First-principles data

## InGa4Al2As7 [R3m]
SCAN results
calculated lowest direct band-gap energy E_dir: 0.534 eV

## LiAuH2 [R-3m], -2% uniaxial strain along [11-20]
vdW-DF2 results
calculated lowest direct band-gap energy E_dir: 1.411 eV

## LaPdP [P63/mmc], (11-20) surface, 6.3 Å film
HISS results
calculated lowest direct band-gap energy E_dir: 0.497 eV

## Ca2Ta2O7 [Fd-3m], at 7.5 GPa
WC+SOC results
calculated lowest direct band-gap energy E_dir: 2.314 eV

## Cu₂YGaS₄ [No. 82], on the lattice of Cu2InGaS4
MS0 results
calculated lowest direct band-gap energy E_dir: 1.743 eV

## ordered Hf₀.₇₅Zr₀.₂₅O₂ [No. 12]
DD-RSH-CAM+SOC results
calculated lowest direct band-gap energy E_dir: 6.779 eV

## Zn₄SSeTe₂ [No. 156]
M08-HX results
calculated lowest direct band-gap energy E_dir: 3.951 eV

## Tl₂Cu₂ZrSe₄ [No. 12], -0.5% biaxial strain in the (001) plane
r²SCAN results
calculated lowest direct band-gap energy E_dir: 0.235 eV